Calculated properties

rev-vdW-DF2 run on GeH2Br2 (space group #4) finished: unit-cell volume = 221.2 Å³, number of atoms in the cell = 10
r²SCAN run on Si2BON3 (space group #190) finished: unit-cell volume = 167.6 Å³, number of atoms in the cell = 14, volume per atom = 11.97 Å³
SCAN+rVV10 run on MnTe2 (space group #227) finished: volume of the unit cell (48 atoms) = 1293 Å³
r²SCAN run on BaS (space group F-43m) finished: volume of the unit cell (Z = 4) = 348.3 Å³